Calculated properties

We ran HSE06 on Al on Zn's site in Cu2ZnSiTeS3 (space group Cm) (remark: further charges may be stable) and found that its ε(+1/-1) − E_v is 1.52 eV and its E_c − ε(+1/-1) is 0.33 eV.